Q: What does DFT-r2SCAN give for Y₃Pd₂Ga₃Ge in P6̄2m, hexagonal?
A: The CIELAB lightness L* is 81, the redness (a*) is 1, the CIELAB yellow-blue coordinate b* is 9 and the chroma in the CIE L*a*b* colour space is 9.

Q: What does r2SCAN+rVV10 give for CsTl2ZnBr5 in I4/mcm?
A: The electron effective mass is 0.80 m_0.

Q: What does PET-OMAD-S (machine-learned potential) give for BaAu₂HfS₄ in I222, orthorhombic (remark: without LO-TO splitting)?
A: The ω_max(Γ) is 344 cm^-1.

Q: What does DFT-HSE06 give for a Co atom occupying an Al site (Co_Al) in a-La₂₀Al₂₀O₆₀ (site-to-site average) (remark: this method missed its lab check; a learned potential made the glass)?
A: The vertical CTL (+1 → 0) vs. VBM is 2.14 eV, the E_C − E_t, vertical transition +1 → 0 is 3.13 eV, the vertical CTL (0 → -1) vs. VBM is 3.52 eV, the E_C − E_t, vertical transition 0 → -1 is 1.75 eV, the vertical CTL (-1 → 0) vs. VBM is 0.95 eV and the E_C − E_t, vertical transition -1 → 0 is 4.32 eV.